First-principles data

Rb2Zn3PuF12 (C2/m) was studied in r²SCAN+U, where its field gradient Vzz (Rb) equals 2.37 ×10²¹ V/m², its field gradient's asymmetry (Rb) equals 0.09, its quadrupole coupling size (Rb) equals 7.66 MHz and its highest NQR line (Rb) equals 3.84 MHz. Within r²SCAN, Ca₂GdO₃ (P3̄m1, #164) is found to have a field gradient Vzz (Ca) of -0.14 ×10²¹ V/m², a field gradient's asymmetry (Ca) of 0.94, a quadrupole coupling size (Ca) of 0.141 MHz, a highest NQR line (Ca) of 0.027 MHz, a field gradient Vzz (Gd) of -3.55 ×10²¹ V/m² and a field gradient's asymmetry (Gd) of 0.18. Within r²SCAN, Ca₂Pt₄Si₃As (P4̄m2, #115) is found to have a field gradient Vzz (Ca) of 1.03 ×10²¹ V/m², a field gradient's asymmetry (Ca) of 0.80, a quadrupole coupling size (Ca) of 1.01 MHz, a highest NQR line (Ca) of 0.202 MHz, a field gradient Vzz (As) of -9.54 ×10²¹ V/m² and a field gradient's asymmetry (As) of 0.00. Within r²SCAN, Sr2Au4Ga3Ge (P-4m2) is found to have a field gradient Vzz (Sr) of 1.40 ×10²¹ V/m², a field gradient's asymmetry (Sr) of 0.69, a quadrupole coupling size (Sr) of 10.3 MHz, a highest NQR line (Sr) of 1.65 MHz, a field gradient Vzz (Ge) of -6.61 ×10²¹ V/m² and a field gradient's asymmetry (Ge) of 0.00. Mg2Al3Ge (R-3m) was studied in r²SCAN, where its field gradient Vzz (Mg) equals -0.27 ×10²¹ V/m², its field gradient's asymmetry (Mg) equals 0.00, its quadrupole coupling size (Mg) equals 1.30 MHz, its highest NQR line (Mg) equals 0.391 MHz, its field gradient Vzz (Al) equals 1.13 ×10²¹ V/m² and its field gradient's asymmetry (Al) equals 0.47. Within r²SCAN, AgPtAsO6 (P-31c) is found to have a field gradient Vzz (O) of -13.4 ×10²¹ V/m², a field gradient's asymmetry (O) of 0.24, a quadrupole coupling size (O) of 8.32 MHz and a highest NQR line (O) of 2.47 MHz. Within r²SCAN+U, Nb₂VO₆ (P4₂/mnm, #136) is found to have a field gradient Vzz (Nb) of -1.78 ×10²¹ V/m², a field gradient's asymmetry (Nb) of 0.34, a quadrupole coupling size (Nb) of 13.8 MHz, a highest NQR line (Nb) of 2.27 MHz, a field gradient Vzz (V) of -0.60 ×10²¹ V/m² and a field gradient's asymmetry (V) of 0.72. Within r²SCAN+U, copper(II) tantalate (C2/m, #12) is found to have a field gradient Vzz (Cu) of 16.9 ×10²¹ V/m², a field gradient's asymmetry (Cu) of 0.50, a quadrupole coupling size (Cu) of 89.7 MHz, a highest NQR line (Cu) of 46.7 MHz, a field gradient Vzz (Ta) of -18.1 ×10²¹ V/m² and a field gradient's asymmetry (Ta) of 0.87. V₂CrNi₉ (P4/mmm, #123) was studied in r²SCAN, where its field gradient Vzz (V) equals 0.00 ×10²¹ V/m², its field gradient Vzz (Cr) equals -1.20 ×10²¹ V/m², its field gradient's asymmetry (Cr) equals 0.00, its quadrupole coupling size (Cr) equals 4.37 MHz and its highest NQR line (Cr) equals 2.18 MHz. Ag₄Br₅Cl₂ (P1̄, #2) was studied in r²SCAN+rVV10, where its field gradient Vzz (Cl) equals 13.6 ×10²¹ V/m², its field gradient's asymmetry (Cl) equals 0.80, its quadrupole coupling size (Cl) equals 26.9 MHz and its highest NQR line (Cl) equals 14.8 MHz. RbK₂LiPb₄ (Cmcm, #63) was studied in r²SCAN, where its field gradient Vzz (Rb) equals -1.10 ×10²¹ V/m², its field gradient's asymmetry (Rb) equals 0.62, its quadrupole coupling size (Rb) equals 3.57 MHz, its highest NQR line (Rb) equals 1.89 MHz, its field gradient Vzz (K) equals -0.94 ×10²¹ V/m² and its field gradient's asymmetry (K) equals 0.59. Within r²SCAN, BaAsTeO₆ (P312, #149) is found to have a field gradient Vzz (Ba) of -12.8 ×10²¹ V/m², a field gradient's asymmetry (Ba) of 0.00, a quadrupole coupling size (Ba) of 72.8 MHz, a highest NQR line (Ba) of 36.4 MHz, a field gradient Vzz (As) of 0.44 ×10²¹ V/m² and a field gradient's asymmetry (As) of 0.00.